{"compound": "sulfur occupying the nitrogen site at the boundary between the Al0.25Ga0.75N layer and the underlying GaN(0001)", "system": "2.85×10¹⁴/cm²", "method": "DFT-HSE06", "energy at the N site in bulk GaN relative to the main interface site [eV]": 0.03, "energy on the N site in the fourth atomic layer of GaN relative to the main interface site [eV]": 0.00, "energy on the N site in the first atomic layer of Al0.25Ga0.75N relative to the main interface site [eV]": -0.02, "energy at the N site in bulk Al0.25Ga0.75N relative to the main interface site [eV]": 0.12}
{"compound": "LaRhIrO6", "space_group": "P-31c, No. 163", "method": "DFT-HSE06", "calculated energy band gap [eV]": 1.02}
{"compound": "Sm2O2Te", "space_group": "I4/mmm", "method": "r²SCAN shifted to the HSE06 gap", "long-wavelength index of refraction": 2.50, "high-frequency dielectric constant": 6.24, "real refractive index (589 nm)": 2.67, "long-wavelength refractive-index anisotropy": 0.216, "birefringence at a wavelength of 589 nm": 0.311, "threshold energy for direct absorption of 1 per micrometer [eV]": 2.97}
{"compound": "LuYInGa", "space_group": "P4mm", "method": "MACE-MPA-0 (machine-learned potential)", "remark": "doubtful: it relaxed to a cell whose proportions differ from the given one's by over 8%", "K_0 [GPa]": 61}
{"compound": "ScTa2Ga4", "space_group": "I4/mmm", "method": "DFT-r2SCAN", "Fermi-level density of states g(E_F) in the presence of SOC [per eV per atom]": 0.34}
{"compound": "Sc3HfP4", "space_group": "Cmmm", "method": "DFT-r2SCAN", "remark": "metallic, and in good metals electrons carry most of the heat", "ratio of bulk modulus to shear modulus": 1.42, "longitudinal speed of sound [km s⁻¹]": 6.71, "speed of sound (transverse waves) [km s⁻¹]": 4.05, "mean sound speed [km s⁻¹]": 4.47, "characteristic Debye temperature Θ [K]": 504, "κ_min [W m⁻¹ K⁻¹]": 1.2}
{"compound": "LaIr2Ga2", "space_group": "P4/nmm, No. 129", "method": "DFT-r2SCAN", "unit cell dimension a [Å]": 4.314, "lattice parameter c [Å]": 10.17, "mass per unit volume [g/cc]": 11.63, "average nearest-neighbor distance [Å]": 2.657}
{"compound": "FeNbF6", "space_group": "Fm-3m, No. 225", "system": "AFM stacking of FM (001) layers", "method": "DFT-PBEsol", "net magnetic moment μ [μB per atom]": 0.00}
{"compound": "AgCuSnSe4", "space_group": "Imma, No. 74", "method": "DFT-r2SCAN", "shortest Cu–Se distance [Å]": 2.51, "shortest Ag–Se distance [Å]": 2.54, "shortest Sn–Se distance [Å]": 2.66}
{"compound": "Th3PuN6", "space_group": "P-1, No. 2", "method": "r²SCAN shifted to the HSE06 gap", "calculated absorption threshold measured from the band-gap energy [eV]": 0.04, "threshold energy for direct absorption of 10 per micrometer [eV]": 2.64, "direct absorption coefficient at 589 nm [per μm]": 2.3, "ideal solar cell efficiency for a 0.5 μm thick absorber with direct absorption only [%]": 20.9}
{"compound": "AgSb2As", "space_group": "P4mm, No. 99", "method": "DFT-r2SCAN", "Ag 4d partial density of states at the Fermi level per eV per Ag atom": 0.080, "Sb 5s partial density of states at the Fermi level per eV per Sb atom": 0.025, "Sb 5p partial density of states at the Fermi level per eV per Sb atom": 0.50, "As 4s partial density of states at the Fermi level per eV per As atom": 0.013, "As 4p partial density of states at the Fermi level per eV per As atom": 0.17}
{"compound": "K3Y3SnS8", "space_group": "R-3m, No. 166", "method": "r²SCAN+rVV10", "energy above the ground-state hull [meV atom⁻¹]": 25, "cohesive energy [eV atom⁻¹]": 4.77, "mass per unit volume [g/cc]": 3.15, "E_form (SOC) [eV atom⁻¹]": -1.842}
{"compound": "melt-quenched amorphous Si32.8Ti2.1O56N9.1", "method": "DFT-HSE06", "remark": "a learned potential made the glass", "calculated electronic gap counting tail states [eV]": 4.085}
{"compound": "BaLaPt2Zn2", "space_group": "P-3m1", "method": "DFT-r2SCAN", "average partial charge on barium by Bader partitioning [e]": 1.27, "average partial charge on lanthanum by Bader partitioning [e]": 1.59, "average partial charge on platinum by Bader partitioning [e]": -1.45, "average partial charge on zinc by Bader partitioning [e]": 0.02}
{"compound": "SrNi2Rh", "space_group": "R3m, No. 160", "method": "DFT-r2SCAN", "mean Bader basin volume V_Bader of Sr [Å³]": 20.6, "mean Bader basin volume V_Bader of Ni [Å³]": 17.6, "mean Bader basin volume V_Bader of Rh [Å³]": 23.2}
{"compound": "Ag2O(SeO4)", "space_group": "Pnnm", "method": "DFT-r2SCAN", "calculated energy band gap [eV]": 0.37}
{"compound": "ZnNi9O10", "space_group": "P-1, No. 2", "method": "r²SCAN+U", "upper limit of the phonon spectrum [cm-1]": 570, "highest LO phonon frequency at Γ [cm-1]": 569, "phonon band center [cm-1]": 319, "θ_D (from mean phonon frequency) [K]": 613, "largest gap in the phonon spectrum [cm-1]": 0, "zero-point vibrational energy [meV atom⁻¹]": 59.4}
{"compound": "Pt5Au3Zn4", "space_group": "P2/m, No. 10", "method": "DFT-r2SCAN", "mass per unit volume [g/cc]": 16.68, "decomposition energy ΔE_d (compound minus competing phases) [meV atom⁻¹]": 45, "cohesive energy [eV atom⁻¹]": 4.10, "electronic density of states at the Fermi level N(E_F) [per eV per atom]": 0.26}
{"compound": "blue gold (AuIn2)", "system": "300 K", "method": "DFT-r2SCAN", "remark": "metallic, and in good metals electrons carry most of the heat; the lattice part leaves out scattering by electrons, so may be too high", "κ_el at room temperature from the Wiedemann–Franz relation [W m⁻¹ K⁻¹]": 94, "κ_ph [W m⁻¹ K⁻¹]": 2.7, "κ_L (isotopically pure) [W m⁻¹ K⁻¹]": 2.7, "phonon thermal conductivity for a grain size of 100 nm [W m⁻¹ K⁻¹]": 1.9, "lattice component of thermal diffusivity [mm²/s]": 1.6, "C_V [MJ/(m³ K)]": 1.72, "anharmonic linewidth/frequency (heat-capacity-weighted, %)": 3.0}
{"compound": "YZn4Ga2", "space_group": "Cmmm", "system": "(110) surface, 11.6 Å film", "method": "DFT-r2SCAN", "workfunction [eV]": 4.50}
{"compound": "amorphous Si86B14 oxide", "method": "r²SCAN+rVV10", "remark": "a learned potential made the glass", "harmonic lattice specific heat C_V at 500 K [kJ/(kg K)]": 0.992, "harmonic lattice specific heat C_V at 600 K [kJ/(kg K)]": 1.06}
{"compound": "SrCaMg2Sn2", "space_group": "P-3m1", "method": "DFT-r2SCAN", "K_0 [GPa]": 38}
{"compound": "CaY2Te4", "space_group": "P2/m, No. 10", "method": "r²SCAN + spin-orbit coupling", "remark": "The undoped crystal's own electrons and holes change the coefficient by 10 μV/K or more up to 10¹⁹ per cm³ at 900 K, and the second set's often at heavier doping and lower temperature too. Those values hang on the gap, and on giving electrons and holes the same relaxation time. r2SCAN usually makes a gap too narrow. HSE06 gives these bands a gap of 0.90 eV", "undoped Seebeck coefficient at 600 K [μV/K]": -102, "undoped Seebeck coefficient at 900 K [μV/K]": -105}
{"compound": "MgTe", "space_group": "Fm-3m", "method": "DFT-HSE06", "formation energy from the elements [eV atom⁻¹]": -0.97, "measured": "MgTe (phase not stated): formation enthalpy = -50 kcal/mol (298 K)"}